Cu<sub>2</sub>HgSSe<sub>3</sub>Si (Cm) by DFT-r2SCAN => elastic stiffness constant C<sub>11</sub> 109 GPa, elastic stiffness constant C<sub>12</sub> 36.9 GPa, elastic stiffness constant C<sub>13</sub> 58.3 GPa, elastic stiffness constant C<sub>22</sub> 121 GPa, elastic stiffness constant C<sub>23</sub> 57.6 GPa, elastic stiffness constant C<sub>33</sub> 86.2 GPa